{"formula": "BaNiC2", "sg": "P4/mmm", "xc": "r2SCAN", "unit-cell volume [Å³]": 84.84, "number of atoms in the cell": 4}
{"formula": "In₃GaAs₄", "sg": "#8", "xc": "PET-OMAD-S (machine-learned potential)", "unit-cell volume [Å³]": 429.2, "number of formula units Z": 2}
{"formula": "Al5As3Se3", "sg": "Pmm2", "xc": "MS1", "unit-cell volume (Z = 1) [Å³]": 269.8}
{"formula": "CeU₂O₇", "sg": "#8", "xc": "r2SCAN+U", "unit-cell volume (Z = 4) [Å³]": 499.2}
{"formula": "SrMnF₄", "sg": "#63", "xc": "r2SCAN+U", "unit-cell volume (24 atoms) [Å³]": 374.9, "volume per atom [Å³]": 15.62}
{"formula": "ordered BaMg₀.₅Hg₀.₅As₂", "sg": "#119", "xc": "PET-MAD-S 1.6 (machine-learned potential)", "unit-cell volume [Å³]": 431.4, "number of atoms in the cell": 16}
{"formula": "Zn5Ge", "sg": "C2/m", "xc": "HSE06", "unit-cell volume [Å³]": 191.9, "number of formula units Z": 2}
{"formula": "LuPt₂Al", "sg": "#225", "xc": "r2SCAN+SOC", "unit-cell volume (Z = 4) [Å³]": 273.2}
{"formula": "Ta₇Rh₆", "sg": "#166", "xc": "PBEsol", "unit-cell volume (hexagonal axes) [Å³]": 616.1, "number of atoms in the cell": 39}
{"formula": "Al₄C₂Ge", "sg": "#160", "xc": "LDA", "unit-cell volume (hexagonal axes) [Å³]": 294.4, "number of atoms in the cell": 21}
{"formula": "ScGaN2", "sg": "P4/mmm", "xc": "LAK", "unit-cell volume [Å³]": 43.28, "number of atoms in the cell": 4}
{"formula": "ThAlSiN", "sg": "#129", "xc": "r2SCAN+rVV10", "unit-cell volume [Å³]": 150.3, "number of formula units Z": 2}
{"formula": "Cs₃RbPd₂Te₄", "sg": "#5", "xc": "vdW-DF-C09", "unit-cell volume [Å³]": 721.7, "number of formula units Z": 2}
{"formula": "ZnSCl₂", "sg": "#5", "xc": "PBE0", "unit-cell volume (64 atoms) [Å³]": 2264}
{"formula": "FeCo2Ir5", "sg": "Immm", "xc": "r2SCAN", "unit-cell volume [Å³]": 213.0, "number of formula units Z": 2, "volume per atom [Å³]": 13.31}
{"formula": "MgCd₂V₂O₈", "sg": "#14", "xc": "r2SCAN", "unit-cell volume [Å³]": 727.0, "number of formula units Z": 4, "volume per atom [Å³]": 13.98}
{"formula": "B1 silver monochloride", "xc": "GFN1-xTB (tight binding)", "unit-cell volume [Å³]": 173.7, "number of atoms in the cell": 8}
{"formula": "MgCd₂HgTe₄", "sg": "#111", "xc": "r2SCAN", "unit-cell volume [Å³]": 279.5, "number of formula units Z": 1}
{"formula": "Lu₂MgOs", "sg": "#123", "xc": "PBEsol", "unit-cell volume (4 atoms) [Å³]": 87.96}
{"formula": "CsV₃[BP₂O₈(OH)₂]₂·2H₂O", "sg": "#12", "xc": "r2SCAN+U", "unit-cell volume (Z = 2) [Å³]": 836.0}
{"formula": "MnPdGa₄", "sg": "#139", "xc": "r2SCAN", "unit-cell volume (12 atoms) [Å³]": 204.1}
{"formula": "CoPt", "sg": "#164", "xc": "PET-OMat-S (machine-learned potential)", "unit-cell volume [Å³]": 54.40, "number of formula units Z": 2}
{"formula": "TmCu₄In", "sg": "#216", "xc": "PBE", "unit-cell volume [Å³]": 374.2, "number of formula units Z": 4}
{"formula": "Zr₁₅PoO₃₂", "sg": "#1", "xc": "r2SCAN", "unit-cell volume [Å³]": 574.6, "number of atoms in the cell": 48}
{"formula": "Chevrel phase InMo₆S₈", "xc": "r2SCAN", "unit-cell volume (hexagonal axes) [Å³]": 835.2, "number of atoms in the cell": 45}
{"formula": "NbPd", "sg": "P4/nmm", "xc": "PBEsol+SOC", "unit-cell volume (4 atoms) [Å³]": 64.69}
{"formula": "Ti2S3Se", "sg": "Cm", "xc": "LDA", "unit-cell volume [Å³]": 220.4, "number of atoms in the cell": 12}
{"formula": "TlCdRhF₆", "sg": "#149", "xc": "rMS-RPBEl", "unit-cell volume (9 atoms) [Å³]": 178.1}
{"formula": "BaVAsO₆", "sg": "#149", "xc": "PET-MAD-S 1.6+D3(BJ) (machine-learned potential)", "unit-cell volume (Z = 1) [Å³]": 122.5}
{"formula": "InSc₅N₆", "sg": "#164", "xc": "LDA", "unit-cell volume [Å³]": 132.9, "number of atoms in the cell": 12}
{"formula": "InAlPSb", "sg": "Pm", "xc": "PET-MAD-S 1.6 (machine-learned potential)", "unit-cell volume [Å³]": 218.2, "number of atoms in the cell": 8}
{"formula": "PtCo₂Al₆", "sg": "#123", "xc": "PBE", "unit-cell volume (9 atoms) [Å³]": 143.2}